Computed values

Compound, Symmetry, Theory, Occupied Br 4p band centre relative to the VBM [eV], Chlorine 3p occupation number per atom, Occupied Cl 3p band centre relative to the VBM [eV]
PbCsBrCl2, P4/mbm, r2SCAN+rVV10, -2.37, 5.6, -2.60